DFT results

Compound; Space group; Case; Method; Remark; Result; experiment
BiInS3; Pnma; S vacancy, site 4c at 0.5 0.25 0.12; DD-RSH-CAM; further charges may be stable; "(2+/0) CTL above the VBM 1.98 eV; (2+/0) CTL below the CBM 0.30 eV"; -
CaMg(AsO4)F; C2/c; Ca vacancy; HSE06; -; "(3+/1+) CTL above the VBM 0.76 eV; (3+/1+) CTL below the CBM 5.55 eV; (1+/2-) CTL above the VBM 1.52 eV; (1+/2-) CTL below the CBM 4.79 eV"; -
tetragonal indium sulfide; -; P-for-S substitution, 16h site at (0, 0.02, 0.41); r²SCAN with HSE06 band edges; -; "(1+/0) CTL above the VBM 0.36 eV; (1+/0) CTL below the CBM 1.51 eV; (0/1-) CTL above the VBM 0.64 eV; (0/1-) CTL below the CBM 1.23 eV"; -
Sr3P4; Fdd2, #43; Si-for-P substitution, crystallographic site 16b, atomic coordinates (0.08, 0.5, 1.0); DD-RSH-CAM; -; "(1+/0) CTL above the VBM 0.48 eV; (1+/0) CTL below the CBM 1.12 eV; (0/1-) CTL above the VBM 0.92 eV; (0/1-) CTL below the CBM 0.69 eV"; -
La4Zr3O12; P1, #1; Nb-for-Zr substitution, site 1a: 0.72 0.41 0.88; HSE06; -; "(1+/0) CTL above the VBM 3.90 eV; (1+/0) CTL below the CBM 1.58 eV; (0/1-) CTL above the VBM 4.59 eV; (0/1-) CTL below the CBM 0.88 eV; (1-/2-) CTL above the VBM 4.91 eV; (1-/2-) CTL below the CBM 0.57 eV"; -
Ga7AlO12; P-1; interstitial Ga; r²SCAN with HSE06 band edges; further charges may be stable; "(3+/1+) CTL above the VBM 3.63 eV; (3+/1+) CTL below the CBM 0.75 eV"; -
Ba2SrWO6; R-3, #148; vanadium-for-W substitution; HSE06; -; "(2+/1+) CTL above the VBM 0.73 eV; (2+/1+) CTL below the CBM 3.71 eV; (1+/1-) CTL above the VBM 1.72 eV; (1+/1-) CTL below the CBM 2.72 eV; (1-/2-) CTL above the VBM 3.20 eV; (1-/2-) CTL below the CBM 1.24 eV"; -
Bi3SbO7; P-1, #2; Bi interstitial; HSE06; -; "(3+/1+) CTL above the VBM 2.43 eV; (3+/1+) CTL below the CBM 1.10 eV"; -
sillenite Bi12TiO20; -; Ti vacancy; HSE06; further charges may be stable; "(1+/4-) CTL above the VBM 1.40 eV; (1+/4-) CTL below the CBM 2.13 eV"; -
Ca2MgAs2; Cmc21, #36; La-for-Ca substitution, site 4a: 0 0.2 0.34; DD-RSH-CAM; -; "(1+/0) CTL above the VBM 2.07 eV; (1+/0) CTL below the CBM 0.02 eV"; -
Au(SeO3)Cl; P-1, #2; O interstitial; r²SCAN+rVV10 with HSE06 band edges; further charges may be stable; "(1+/0) CTL above the VBM 0.54 eV; (1+/0) CTL below the CBM 2.22 eV"; -
CdZnTe2; Cm, #8; Te-on-Zn antisite defect, site 2a: 0.49 0 0.49; HSE06; -; "(1-/2-) CTL above the VBM 1.47 eV; (1-/2-) CTL below the CBM 0.36 eV"; -
3R-CuRhO2; -; Rh vacancy; HSE06; further charges may be stable; "(0/1-) CTL above the VBM 0.87 eV; (0/1-) CTL below the CBM 1.39 eV; (1-/2-) CTL above the VBM 1.19 eV; (1-/2-) CTL below the CBM 1.06 eV; (2-/3-) CTL above the VBM 1.56 eV; (2-/3-) CTL below the CBM 0.69 eV"; -
PbTeO3 (lead tellurite); P41, #76; N-for-O substitution, site 4a: 0.06 0.88 0.95; HSE06; -; "(3+/2+) CTL above the VBM 0.63 eV; (3+/2+) CTL below the CBM 3.19 eV"; -
Cs3ZnH5; I4/mcm, #140; Li-for-Zn substitution; HSE06; -; "(1+/1-) CTL above the VBM 1.46 eV; (1+/1-) CTL below the CBM 2.25 eV"; -
3R β-copper(I) thiocyanate; R3m, #160; Cl-for-S substitution; r²SCAN with HSE06 band edges; -; "(0/1-) CTL above the VBM 0.76 eV; (0/1-) CTL below the CBM 2.67 eV"; -
Mg2CdSeS2; Cmc21; S vacancy; HSE06; further charges may be stable; "(2+/0) CTL above the VBM 1.81 eV; (2+/0) CTL below the CBM 1.63 eV"; -
27R-silicon carbide; R3m, #160; Al-for-Si substitution, site 3a: 0 0 0.44; HSE06; further charges may be stable; "(0/1-) CTL above the VBM 0.39 eV; (0/1-) CTL below the CBM 2.53 eV"; SiC (4H, P63mc): defect level above the valence band 0.23 eV (for Al, acceptor), defect level above the valence band 220 meV (for Al, acceptor, average level)
Mg2In2Se5; P-3m1, #164; Se vacancy, site 1a: 0 0 0; DD-RSH-CAM; further charges may be stable; "(2+/1+) CTL above the VBM 1.81 eV; (2+/1+) CTL below the CBM 0.06 eV; (1+/0) CTL above the VBM 1.86 eV; (1+/0) CTL below the CBM 0.01 eV"; -
MgCd4Se5; I-4, #82; In-for-Cd substitution; DD-RSH-CAM; -; "(1+/0) CTL above the VBM 2.49 eV; (1+/0) CTL below the CBM 0.02 eV"; -
Bi3In5S12; C2/m, #12; S-on-Bi antisite defect, 4i site at (0.32, 0, 0.77); DD-RSH-CAM; -; "(1+/1-) CTL above the VBM 1.40 eV; (1+/1-) CTL below the CBM 0.83 eV"; -
In7AlAs8; F-43m, #216; interstitial H atom; r²SCAN+rVV10 with HSE06 band edges; further charges may be stable; "(1+/1-) CTL above the VBM 0.69 eV; (1+/1-) CTL below the CBM 0.01 eV"; -
rutile hafnium oxide; -; Ta-for-Hf substitution; HSE06; -; "(2-/3-) CTL above the VBM 5.40 eV; (2-/3-) CTL below the CBM 0.24 eV"; -
Mg2HgTe3; Cc, #9; Hg-on-Mg antisite defect, site 4a: 0 0.08 0; HSE06; further charges may be stable; "(2+/0) CTL above the VBM 0.10 eV; (2+/0) CTL below the CBM 1.98 eV"; -